Calculated properties

Crystal, Symmetry, Method, Result
In2GaAlN4, Pm, DFT-PBE, unit cell volume 107.5 Å³; number of formula units Z 1
CsCl-type ScRu, -, PET-MAD-S 1.6 (machine-learned potential), unit-cell volume 32.62 Å³; number of formula units Z 1
chalcopyrite zinc tin arsenide, -, DFT-r2SCAN, volume of the unit cell 402.7 Å³; number of atoms in the cell 16
Ba2Y2S5, "C2/m, no. 12", DFT-r2SCAN, volume of the unit cell 1008 Å³; number of atoms in the cell 36; volume per atom 27.99 Å³
Cs2CaZnBi2, "Ibam, no. 72", r²SCAN+rVV10, unit cell volume (Z = 4) 940.3 Å³
TiTaB2, "Amm2, no. 38", vdW-DF-cx, cell volume V (8 atoms) 86.52 Å³; volume per atom 10.81 Å³
ScTiMn2Ge2, "P-62m, no. 189", DFT-r2SCAN, unit cell volume (18 atoms) 293.4 Å³
Zr6PtCd, Pm-3, DFT-r2SCAN, conventional cell volume 168.7 Å³; number of formula units Z 1
Cd8Be3O11, Cc, DFT-r2SCAN, unit cell volume 1130 Å³; number of atoms in the cell 88
Mg2PtAg, "Fm-3m, no. 225", SCAN+rVV10, volume of the unit cell 255.1 Å³; number of atoms in the cell 16
Sr3Al2O6, R-3, DFT-HSE06, unit cell volume (hexagonal axes) 1521 Å³; number of atoms in the cell 99
shandite-type Pd3Pb2S2, -, SevenNet-0 (machine-learned potential), unit cell volume (hexagonal axes) 452.6 Å³; number of formula units Z 3
manganese sulfide (MnS), "I-4m2, no. 119", DFT-r2SCAN, unit cell volume (Z = 2) 85.35 Å³
Ga2BiSbS8, "Cmmm, no. 65", DFT-HSE06, volume of the unit cell 542.5 Å³; number of formula units Z 2
Ni2CoCuSn4, "P-3m1, no. 164", DFT (LDA), unit cell volume 133.3 Å³; number of atoms in the cell 8
CdZn4Te4S, "Imm2, no. 44", DFT-r2SCAN, unit cell volume 556.0 Å³; number of atoms in the cell 20
Sc(TeO3)F, "Pnna, no. 52", DFT-r2SCAN, cell volume V (48 atoms) 709.9 Å³; volume per atom 14.79 Å³
CdHgSe2, R3m, Stillinger-Weber (force field), cell volume (hexagonal axes) 335.0 Å³; number of formula units Z 3
wurtzite BeO, P63mc, MACE-MPA-0+D3(BJ) (machine-learned potential), volume of the conventional unit cell (Z = 2) 27.56 Å³; volume per atom 6.891 Å³
Cu3Au-type PdAu3, -, PET-OMat-S (machine-learned potential), cell volume (Z = 1) 68.82 Å³
D019 Fe3Ge, P63/mmc, DFT-r2SCAN, cell volume V (8 atoms) 98.16 Å³; volume per atom 12.27 Å³
Y12RuTa3O28, P2, DFT-r2SCAN, unit cell volume 580.8 Å³; number of formula units Z 1
Ag4Ru5, "I4/mmm, no. 139", PET-OMat-S (machine-learned potential), conventional cell volume (Z = 2) 278.7 Å³
sodium trifluorostannate (NaSnF3), "R3m, no. 160", DFT-r2SCAN, "cell volume V (hexagonal axes, 15 atoms) 264.3 Å³; volume per atom 17.62 Å³"
NaLi2PBr6, "R-3, no. 148", DFT-r2SCAN, conventional cell volume (hexagonal axes) 788.4 Å³; number of formula units Z 3
Zn2GeSiP4, "I-4, no. 82", r²SCAN+rVV10, unit cell volume 307.7 Å³; number of formula units Z 2
Ga2Al2NAsP2, "Pm, no. 6", DFT-PBE, conventional cell volume 151.9 Å³; number of atoms in the cell 8
NiMn, "R-3m, no. 166", PET-OMat-S (machine-learned potential), unit cell volume (hexagonal axes) 64.48 Å³; number of atoms in the cell 6
Co7Al2, "P-3m1, no. 164", EAM (force field), unit cell volume (Z = 1) 107.4 Å³; volume per atom 11.93 Å³
Rb2CrO3, "C2/c, no. 15", DFT-r2SCAN, unit cell volume (Z = 4) 407.8 Å³; volume per atom 16.99 Å³
SnGeO4, I-4m2, rigid-ion Morse (force field), volume of the conventional unit cell 140.3 Å³; number of atoms in the cell 12; volume per atom 11.69 Å³
RbLaGeSe4, "P21, no. 4", r²SCAN+rVV10, cell volume V (Z = 2) 428.0 Å³